Simulation summary

r2SCAN meta-GGA predicts that rhombohedral Sr3PtO6 [No. 148] has a constant-volume heat capacity at 50 K of 42 J/(mol K), a constant-volume heat capacity at 100 K of 100 J/(mol K), a constant-volume heat capacity at 200 K of 173 J/(mol K), a constant-volume heat capacity at 298 K of 207 J/(mol K), a constant-volume heat capacity at 600 K of 237 J/(mol K) and a constant-volume heat capacity at 1000 K of 245 J/(mol K).
PBEsol+DMFT predicts that orthorhombic VFeCu4 [No. 65] has an electronic specific heat coefficient of 13.308 mJ/(mol K²).
r2SCAN, harmonic predicts that Ta2Ru4CuGe [P4/mmm] (element: Ge) has an upper-to-lower edge frequency ratio of the lowest phonon band gap (r2SCAN, 1 if no gap) of 1, a zero-point energy (r2SCAN) of 31.9 meV atom⁻¹, a r2SCAN phonon entropy Sph(298 K) of 254.4 J/(mol K), a mean vibration frequency of germanium atoms with the r²SCAN meta-GGA of 181 cm⁻¹, a r²SCAN average force constant of germanium of 147 N/m and a one-dimensional root-mean-square displacement of germanium at 0 K from r2SCAN of 0.0373 Å.
r2SCAN meta-GGA gives orthorhombic Mg2TiSiN4 [No. 31] a lattice vibrational entropy at 50 K of 2.4 J/(mol K), a lattice vibrational entropy at 100 K of 14.4 J/(mol K), a lattice vibrational entropy at 200 K of 56.0 J/(mol K), a lattice vibrational entropy at 298 K of 100.8 J/(mol K), a lattice vibrational entropy at 600 K of 209.6 J/(mol K) and a lattice vibrational entropy at 1000 K of 304.0 J/(mol K).
r2SCAN+rVV10 gives a-Al0.78B0.1Li0.07Si0.05O1.455 (remark: a learned potential made the glass) a vibrational contribution to the entropy at 300 K of 1.58 k_B per atom and a zero-point vibrational energy of 95.3 meV atom⁻¹.
r2SCAN meta-GGA predicts that tetragonal Pt2CdZn [No. 123] has a distance to the convex hull of 0.0 meV atom⁻¹, an atomization energy per atom of 4.00 eV atom⁻¹, a N(EF) of 0.23 per eV per atom, a Sommerfeld constant without mass enhancement of 2.12 mJ/(mol K²), a density ρ of 15.17 g/cm^3 and a ΔHf (incl. SOC) of -0.491 eV atom⁻¹.
r2SCAN meta-GGA gives monoclinic Mg4Ir2In5 [No. 10] a distance to the convex hull of 71 meV atom⁻¹, an atomization energy per atom of 3.23 eV atom⁻¹, a N(EF) of 0.38 per eV per atom, a Sommerfeld constant without mass enhancement of 9.7 mJ/(mol K²), a density ρ of 7.67 g/cm^3 and a ΔHf (incl. SOC) of -0.216 eV atom⁻¹.
r2SCAN meta-GGA predicts that NbCoRu [P63/mmc] has a distance to the convex hull of 36 meV atom⁻¹, an atomization energy per atom of 5.99 eV atom⁻¹, a N(EF) of 0.58 per eV per atom, a Sommerfeld constant without mass enhancement of 4.14 mJ/(mol K²) and a density ρ of 10.24 g/cm^3.
PBEsol+DMFT gives Hf5Mn4Ru [P4/mmm] an electronic specific heat coefficient of 41.12 mJ/(mol K²).
r2SCAN meta-GGA gives tetragonal Ca2Pd5Au2In [No. 127] a distance to the convex hull of 45 meV atom⁻¹, an atomization energy per atom of 4.00 eV atom⁻¹, a N(EF) of 0.32 per eV per atom, a Sommerfeld constant without mass enhancement of 7.6 mJ/(mol K²), a density ρ of 9.81 g/cm^3 and a ΔHf (incl. SOC) of -0.613 eV atom⁻¹.
PBEsol+DMFT gives the (100) face of tetragonal DyNi2Ge2 [No. 139] (4.0 Å thin film) an electronic specific heat coefficient of 10.665 mJ/(mol K²).
r2SCAN meta-GGA predicts that L10 MgIn has a constant-volume heat capacity at 50 K of 21.8 J/(mol K), a constant-volume heat capacity at 100 K of 37.4 J/(mol K), a constant-volume heat capacity at 200 K of 46.0 J/(mol K), a constant-volume heat capacity at 298 K of 48.0 J/(mol K), a constant-volume heat capacity at 600 K of 49.4 J/(mol K) and a constant-volume heat capacity at 1000 K of 49.8 J/(mol K).
r2SCAN meta-GGA predicts that HoCuSi [P63/mmc] has a distance to the convex hull of 0.0 meV atom⁻¹, a N(EF) of 0.36 per eV per atom, a Sommerfeld constant without mass enhancement of 2.55 mJ/(mol K²) and a density ρ of 7.82 g/cm^3.
r2SCAN meta-GGA predicts that SrZnGe3 [I4mm] has a distance to the convex hull of 92 meV atom⁻¹, an atomization energy per atom of 3.27 eV atom⁻¹, a N(EF) of 0.31 per eV per atom, a Sommerfeld constant without mass enhancement of 3.60 mJ/(mol K²) and a density ρ of 5.75 g/cm^3.
r2SCAN+U gives monoclinic CoInF5 [No. 15] a lattice vibrational entropy at 50 K of 16.1 J/(mol K), a lattice vibrational entropy at 100 K of 54.6 J/(mol K), a lattice vibrational entropy at 200 K of 127.4 J/(mol K), a lattice vibrational entropy at 298 K of 183.4 J/(mol K), a lattice vibrational entropy at 600 K of 295.4 J/(mol K) and a lattice vibrational entropy at 1000 K of 382.2 J/(mol K).
r2SCAN meta-GGA predicts that Ba2Au4Sn3Ge [P-4m2] has a distance to the convex hull of 14 meV atom⁻¹, an atomization energy per atom of 3.74 eV atom⁻¹, a N(EF) of 0.42 per eV per atom, a Sommerfeld constant without mass enhancement of 9.8 mJ/(mol K²), a density ρ of 9.69 g/cm^3 and a ΔHf (incl. SOC) of -0.610 eV atom⁻¹.
PBEsol+DMFT predicts that tetragonal TiTaSb [No. 139] has an electronic specific heat coefficient of 5.001 mJ/(mol K²).
r2SCAN meta-GGA predicts that La3RhGa3 [C2/m] has a distance to the convex hull of 46 meV atom⁻¹, an atomization energy per atom of 4.42 eV atom⁻¹, a N(EF) of 0.71 per eV per atom, a Sommerfeld constant without mass enhancement of 11.76 mJ/(mol K²) and a density ρ of 6.89 g/cm^3.
r2SCAN meta-GGA predicts that trigonal NiRhCu [No. 156] has a distance to the convex hull of 56 meV atom⁻¹, an atomization energy per atom of 4.61 eV atom⁻¹, a N(EF) of 0.65 per eV per atom, a Sommerfeld constant without mass enhancement of 4.62 mJ/(mol K²) and a density ρ of 10.23 g/cm^3.
r2SCAN meta-GGA gives Pd4Cu3Sb2 [C2/m] a distance to the convex hull of 64 meV atom⁻¹, an atomization energy per atom of 3.92 eV atom⁻¹, a N(EF) of 0.39 per eV per atom, a Sommerfeld constant without mass enhancement of 8.28 mJ/(mol K²), a density ρ of 10.43 g/cm^3 and a ΔHf (incl. SOC) of -0.227 eV atom⁻¹.
r2SCAN meta-GGA predicts that crystalline Pd5Ga3 has a relative formation volume ΔVf/V_elements of -11.9 %, a formation enthalpy of -496.8 kJ/mol, a signed distance to the convex hull of competing phases (negative if stable) of 10.4 kJ/mol, a Young's modulus E of 119 GPa, a volume modulus of elasticity of 162 GPa and an isotropic shear modulus G of 43 GPa.
r2SCAN meta-GGA predicts that tetragonal HfTaMn2Ir2Al2 [No. 115] has a distance to the convex hull of 64 meV atom⁻¹, an atomization energy per atom of 5.90 eV atom⁻¹, a N(EF) of 0.51 per eV per atom, a Sommerfeld constant without mass enhancement of 9.68 mJ/(mol K²), a density ρ of 12.32 g/cm^3 and a ΔHf (incl. SOC) of -0.630 eV atom⁻¹.
r2SCAN meta-GGA predicts that Ho4Co3Ga16 [P4/mmm] has a distance to the convex hull of 0.0 meV atom⁻¹, a N(EF) of 0.16 per eV per atom, a Sommerfeld constant without mass enhancement of 9.0 mJ/(mol K²) and a density ρ of 8.35 g/cm^3.
PBEsol+DMFT gives tetragonal FeCu2Ga4 [No. 139] an electronic specific heat coefficient of 12.159 mJ/(mol K²).
PBEsol+DMFT predicts that Pt2PdTeSe5 [Cm] has an electronic specific heat coefficient of 6.372 mJ/(mol K²).
r2SCAN meta-GGA gives monoclinic La8NiRh2C [No. 10] a distance to the convex hull of 86 meV atom⁻¹, an atomization energy per atom of 4.88 eV atom⁻¹, a N(EF) of 1.10 per eV per atom, a Sommerfeld constant without mass enhancement of 31.2 mJ/(mol K²) and a density ρ of 6.22 g/cm^3.
PBEsol+DMFT gives rhombohedral LuCuO3 [No. 167] an electronic specific heat coefficient of 4.405 mJ/(mol K²).
r2SCAN+rVV10 predicts that tetragonal La4SnS3 [No. 139] has a distance to the convex hull of 50 meV atom⁻¹, an atomization energy per atom of 5.74 eV atom⁻¹, a N(EF) of 0.39 per eV per atom, a Sommerfeld constant without mass enhancement of 7.36 mJ/(mol K²), a density ρ of 5.72 g/cm^3 and a ΔHf (incl. SOC) of -2.038 eV atom⁻¹.
r2SCAN meta-GGA gives chalcopyrite GaAlAs2 a lattice vibrational entropy at 50 K of 11.2 J/(mol K), a lattice vibrational entropy at 100 K of 36.4 J/(mol K), a lattice vibrational entropy at 200 K of 83.2 J/(mol K), a lattice vibrational entropy at 298 K of 117.6 J/(mol K), a lattice vibrational entropy at 600 K of 183.6 J/(mol K) and a lattice vibrational entropy at 1000 K of 233.6 J/(mol K).
r2SCAN meta-GGA predicts that zinc-blende GeSi has an equilibrium volume at 300 K of 21.45 Å³/atom, a density ρ at T = 300 K of 3.90 g/cm^3, a static-lattice bulk modulus of 84 GPa, a B(0 K) of 83 GPa, a B(300 K) of 82 GPa and a Cp(300 K) of 43.0 J/(mol K).
r2SCAN meta-GGA predicts that trigonal Ca2Zn6Sn [No. 164] has a distance to the convex hull of 86 meV atom⁻¹, an atomization energy per atom of 2.09 eV atom⁻¹, a N(EF) of 0.32 per eV per atom, a Sommerfeld constant without mass enhancement of 6.84 mJ/(mol K²), a density ρ of 5.62 g/cm^3 and a ΔHf (incl. SOC) of -0.286 eV atom⁻¹.
r2SCAN+rVV10 gives cubic KPu3Cl8 [No. 221] a distance to the convex hull of 0.0 meV atom⁻¹, an atomization energy per atom of 4.31 eV atom⁻¹, a N(EF) of 0.95 per eV per atom, a Sommerfeld constant without mass enhancement of 27.0 mJ/(mol K²), a density ρ of 5.41 g/cm^3 and a ΔHf (incl. SOC) of -2.367 eV atom⁻¹.